Calculated properties

Compound & Space group & Theory & Remark & Alloy formation enthalpy from the Fm-3m parent compounds RbF and RbBr [meV per atom] \\
\hline
tetragonal Rb2BrF & P4/mmm, No. 123 & PBEsol & doubtful: the cell and its end members may not have kept one structure & 152.0 \\